Computed values

With r2SCAN+rVV10, we obtain for I3Lu (space group R-3) an electron DOS mass mde of 6.7 mₑ, a Nc at 300 K of 4.4e+20 cm^-3, an energy separation to the next conduction band of 0.03 eV, a hole effective mass mp* of 1.1 mₑ, a hole DOS effective mass of 1.9 mₑ and an effective valence band density of states (300 K) of 6.4e+19 cm^-3. With r2SCAN+rVV10, we obtain for C3H4N4O (space group P21/c) an electron DOS mass mde of 1.6 mₑ, a Nc at 300 K of 5e+19 cm^-3, an energy separation to the next conduction band of 0.05 eV, a hole effective mass mp* of 7.0 mₑ, a hole DOS effective mass of 8.0 mₑ and an effective valence band density of states (300 K) of 5.7e+20 cm^-3. With r2SCAN+rVV10, we obtain for Rb4Y3PuSe8 (space group R-3m) an electron DOS mass mde of 7.0 mₑ, a Nc at 300 K of 4.7e+20 cm^-3, a ΔE to next CB (same spin) of 0.02 eV, an E_CBM(opposite spin) − E_CBM of 0.55 eV, a hole effective mass mp* of 12 mₑ and a hole DOS effective mass of 3.5 mₑ. With r2SCAN+U, we obtain for Sr3Nb2VO9 (space group P-3m1) an electron DOS mass mde of 1.5 mₑ, a Nc at 300 K of 4.7e+19 cm^-3, a ΔE to next CB (same spin) of 0.19 eV, a hole effective mass mp* of 1.9 mₑ, a hole DOS effective mass of 5.1 mₑ and an effective valence band density of states (300 K) of 2.9e+20 cm^-3. With r2SCAN, we obtain for BiO3Y3 (space group C2/m) an electron DOS mass mde of 4.2 mₑ, a Nc at 300 K of 2.2e+20 cm^-3, an energy separation to the next conduction band of 0.27 eV, a hole effective mass mp* of 0.29 mₑ, a hole DOS effective mass of 1.3 mₑ and an effective valence band density of states (300 K) of 3.7e+19 cm^-3. With r2SCAN+U+rVV10, we obtain for Cl9K3NaV2 (space group C2/m) an electron DOS mass mde of 8.4 mₑ, a Nc at 300 K of 6.1e+20 cm^-3, a ΔE to next CB (same spin) of 2.01 eV, a hole effective mass mp* of 8.5 mₑ, a hole DOS effective mass of 7.5 mₑ and an effective valence band density of states (300 K) of 5.2e+20 cm^-3. With r2SCAN, we obtain for GeS4Se4V4 (space group F-43m) an electron DOS mass mde of 1.2 mₑ, a Nc at 300 K of 3.5e+19 cm^-3, a ΔE to next CB (same spin) of 0.25 eV, a hole effective mass mp* of 5.6 mₑ, a hole DOS effective mass of 9.6 mₑ and an effective valence band density of states (300 K) of 7.5e+20 cm^-3. With r2SCAN+rVV10, we obtain for C8H5FeNO2S (space group P21/m) an electron DOS mass mde of 13 mₑ, a Nc at 300 K of 1.1e+21 cm^-3, an energy separation to the next conduction band of 0.00 eV, a hole effective mass mp* of 13 mₑ, a hole DOS effective mass of 14 mₑ and an effective valence band density of states (300 K) of 1.3e+21 cm^-3. With r2SCAN, we obtain for TiGe2O6 (space group C2/c) an electron DOS mass mde of 4.0 mₑ, a Nc at 300 K of 2e+20 cm^-3, an energy separation to the next conduction band of 0.03 eV, a hole effective mass mp* of 3.2 mₑ, a hole DOS effective mass of 4.3 mₑ and an effective valence band density of states (300 K) of 2.2e+20 cm^-3. With r2SCAN+rVV10, we obtain for Br6PuRbY (space group P-31c) an electron DOS mass mde of 6.7 mₑ, a Nc at 300 K of 4.3e+20 cm^-3, a ΔE to next CB (same spin) of 0.00 eV, an E_CBM(opposite spin) − E_CBM of 0.13 eV, a hole DOS effective mass of 20 mₑ and an effective valence band density of states (300 K) of 2.3e+21 cm^-3. Calculations on C12H15Cl2NO4 (space group P-1) with r2SCAN+rVV10 yield an electron DOS mass mde of 15 mₑ, a Nc at 300 K of 1.5e+21 cm^-3, an energy separation to the next conduction band of 0.08 eV, a hole effective mass mp* of 10 mₑ, a hole DOS effective mass of 9.0 mₑ and an effective valence band density of states (300 K) of 6.7e+20 cm^-3. Calculations on Cu2N4Sr5 (space group P4/ncc) with r2SCAN yield an electron DOS mass mde of 0.66 mₑ, a Nc at 300 K of 1.3e+19 cm^-3, an energy separation to the next conduction band of 0.22 eV, a hole effective mass mp* of 12 mₑ, a hole DOS effective mass of 19 mₑ and an effective valence band density of states (300 K) of 2.1e+21 cm^-3. Calculations on GaLaO8V2 (space group P-3m1) with r2SCAN yield an electron DOS mass mde of 11 mₑ, a Nc at 300 K of 9.5e+20 cm^-3, an energy separation to the next conduction band of 0.05 eV, a hole effective mass mp* of 2.1 mₑ, a hole DOS effective mass of 3.3 mₑ and an effective valence band density of states (300 K) of 1.5e+20 cm^-3. Calculations on K2CaTiO4 (space group Pmn21) with r2SCAN yield an electron DOS mass mde of 0.68 mₑ, a Nc at 300 K of 1.4e+19 cm^-3, an energy separation to the next conduction band of 1.14 eV, a hole effective mass mp* of 14 mₑ, a hole DOS effective mass of 16 mₑ and an effective valence band density of states (300 K) of 1.5e+21 cm^-3. With r2SCAN+rVV10, we obtain for Ba2BiORb (space group P4/mmm) an electron DOS mass mde of 0.26 mₑ, a Nc at 300 K of 3.3e+18 cm^-3, an energy separation to the next conduction band of 0.68 eV, a hole effective mass mp* of 0.31 mₑ, a hole DOS effective mass of 0.52 mₑ and an effective valence band density of states (300 K) of 9.5e+18 cm^-3. With r2SCAN+rVV10, we obtain for As4GeTe7 (space group P-3m1) an electron DOS mass mde of 0.75 mₑ, a Nc at 300 K of 1.6e+19 cm^-3, an energy separation to the next conduction band of 0.06 eV, a hole effective mass mp* of 0.22 mₑ, a hole DOS effective mass of 0.77 mₑ and an effective valence band density of states (300 K) of 1.7e+19 cm^-3. With r2SCAN+U, we obtain for F9Ni2SrTl3 (space group P-3m1) an electron DOS mass mde of 1.2 mₑ, a Nc at 300 K of 3.5e+19 cm^-3, a ΔE to next CB (same spin) of 0.61 eV, a hole effective mass mp* of 4.6 mₑ, a hole DOS effective mass of 11 mₑ and an effective valence band density of states (300 K) of 9.1e+20 cm^-3. Calculations on C6H8N2O (space group P21/c) with r2SCAN+rVV10 yield an electron DOS mass mde of 6.9 mₑ, a Nc at 300 K of 4.5e+20 cm^-3, an energy separation to the next conduction band of 0.00 eV, a hole effective mass mp* of 5.1 mₑ, a hole DOS effective mass of 7.7 mₑ and an effective valence band density of states (300 K) of 5.3e+20 cm^-3. With r2SCAN+U, we obtain for F8K3NiTl3 (space group R-3m) an electron DOS mass mde of 2.2 mₑ, a Nc at 300 K of 8e+19 cm^-3, a ΔE to next CB (same spin) of 0.68 eV, an E_CBM(opposite spin) − E_CBM of 0.09 eV, a hole effective mass mp* of 5.1 mₑ and a hole DOS effective mass of 5.7 mₑ. Calculations on NaCoNp2O8 (space group Cmmm) with r2SCAN yield an electron DOS mass mde of 6.1 mₑ, a Nc at 300 K of 3.7e+20 cm^-3, a ΔE to next CB (same spin) of 0.08 eV, an E_CBM(opposite spin) − E_CBM of 0.62 eV, a hole effective mass mp* of 19 mₑ and a hole DOS effective mass of 12 mₑ. Calculations on Ag5MgSbO6 (space group P-31c) with r2SCAN yield an electron DOS mass mde of 0.37 mₑ, a Nc at 300 K of 5.7e+18 cm^-3, an energy separation to the next conduction band of 1.19 eV, a hole effective mass mp* of 1.2 mₑ, a hole DOS effective mass of 2.7 mₑ and an effective valence band density of states (300 K) of 1.1e+20 cm^-3. With r2SCAN+rVV10, we obtain for FeRbSe3Zr (space group P21/m) an electron DOS mass mde of 1.5 mₑ, a Nc at 300 K of 4.6e+19 cm^-3, a ΔE to next CB (same spin) of 0.12 eV, a hole effective mass mp* of 7.9 mₑ, a hole DOS effective mass of 5.3 mₑ and an effective valence band density of states (300 K) of 3.1e+20 cm^-3. Calculations on C26H20N2O8 (space group P-1) with r2SCAN+rVV10 yield an electron DOS mass mde of 3.6 mₑ, a Nc at 300 K of 1.7e+20 cm^-3, an energy separation to the next conduction band of 1.00 eV, a hole effective mass mp* of 3.5 mₑ, a hole DOS effective mass of 6.3 mₑ and an effective valence band density of states (300 K) of 4e+20 cm^-3. With r2SCAN, we obtain for CuMg5O6 (space group C2/m) an electron DOS mass mde of 16 mₑ, a Nc at 300 K of 1.6e+21 cm^-3, a ΔE to next CB (same spin) of 2.76 eV, a hole effective mass mp* of 24 mₑ, a hole DOS effective mass of 24 mₑ and an effective valence band density of states (300 K) of 3e+21 cm^-3. With r2SCAN, we obtain for AgF6LiZn2 (space group C2/c) an electron DOS mass mde of 0.57 mₑ, a Nc at 300 K of 1.1e+19 cm^-3, an energy separation to the next conduction band of 2.96 eV, a hole DOS effective mass of 34 mₑ, an effective valence band density of states (300 K) of 5e+21 cm^-3 and an energy separation ΔE to the next valence band of 0.00 eV. Calculations on LaAg2PuO2Te2 (space group P4mm) with r2SCAN yield an electron DOS mass mde of 10 mₑ, a Nc at 300 K of 8.2e+20 cm^-3, a ΔE to next CB (same spin) of 0.00 eV, a hole effective mass mp* of 17 mₑ, a hole DOS effective mass of 7.1 mₑ and an effective valence band density of states (300 K) of 4.8e+20 cm^-3. Calculations on ZnMn2Cl6 (space group C2/c) with r2SCAN+U+rVV10 yield an electron DOS mass mde of 2.3 mₑ, a Nc at 300 K of 8.7e+19 cm^-3, a ΔE to next CB (same spin) of 0.07 eV, a hole effective mass mp* of 4.4 mₑ, a hole DOS effective mass of 5.3 mₑ and an effective valence band density of states (300 K) of 3.1e+20 cm^-3. With r2SCAN+rVV10, we obtain for Cl11N3P4 (space group R3) an electron DOS mass mde of 3.0 mₑ, a Nc at 300 K of 1.3e+20 cm^-3, an energy separation to the next conduction band of 0.13 eV, a hole effective mass mp* of 18 mₑ, a hole DOS effective mass of 16 mₑ and an effective valence band density of states (300 K) of 1.6e+21 cm^-3. Calculations on AmO8Sr6 (space group Fm-3m) with r2SCAN yield an electron DOS mass mde of 6.8 mₑ, a Nc at 300 K of 4.4e+20 cm^-3, a ΔE to next CB (same spin) of 0.00 eV, an E_CBM(opposite spin) − E_CBM of 1.71 eV, a hole effective mass mp* of 3.3 mₑ and a hole DOS effective mass of 2.0 mₑ. With r2SCAN, we obtain for BiAsO4 (space group P21/c) an electron DOS mass mde of 1.2 mₑ, a Nc at 300 K of 3.3e+19 cm^-3, an energy separation to the next conduction band of 0.00 eV, a hole effective mass mp* of 2.6 mₑ, a hole DOS effective mass of 3.7 mₑ and an effective valence band density of states (300 K) of 1.8e+20 cm^-3. With r2SCAN+U, we obtain for Al4NiO8Zn (space group R3m) an electron DOS mass mde of 18 mₑ, a Nc at 300 K of 1.9e+21 cm^-3, a ΔE to next CB (same spin) of 0.04 eV, a hole effective mass mp* of 2.2 mₑ, a hole DOS effective mass of 3.4 mₑ and an effective valence band density of states (300 K) of 1.6e+20 cm^-3. Calculations on Ag8Ba2S7 (space group Pmn21) with r2SCAN yield an electron DOS mass mde of 0.77 mₑ, a Nc at 300 K of 1.7e+19 cm^-3, an energy separation to the next conduction band of 0.05 eV, a hole effective mass mp* of 1.0 mₑ, a hole DOS effective mass of 1.9 mₑ and an effective valence band density of states (300 K) of 6.4e+19 cm^-3.